Computed values

With r²SCAN+rVV10, we obtain for Ta₇Mo (I4/mmm, No. 139) a unit cell volume of 280.4 Å³ and a number of formula units Z of 2.